Computed values

Crystal & Symmetry & Functional & Remark & B/G & Compressional wave velocity [km s⁻¹] & Shear sound velocity [km s⁻¹] & Debye velocity [km s⁻¹] & Debye temp. [K] & Minimal lattice thermal conductivity (k$_{min}$) [W/m·K] \\
\hline
CdSnBi2 & I-42d & r2SCAN+rVV10 & metallic, and in good metals electrons carry most of the heat & 2.57 & 2.76 & 1.40 & 1.57 & 139 & 0.28 \\